DFT results

With r²SCAN+rVV10, we obtain for LaYAl2O6 (space group Imm2) a formation energy of -3.74 eV per atom.